Simulation summary

Formula & Space group & Method & Remark & Result \\
\hline
MnSrF6 & R-3m, No. 166 & r²SCAN & without LO-TO splitting & highest phonon wavenumber at q = 0 (without LO–TO splitting) 631 cm⁻¹ \\
Y2LaC6 & C2/m, No. 12 & r²SCAN & - & G-modulus 43.7 GPa; Young's modulus 116 GPa; Poisson coefficient 0.32; volumetric mass density 4.80 g/cm^3; hydrostatic bulk modulus 106 GPa; universal anisotropic index 7.4 \\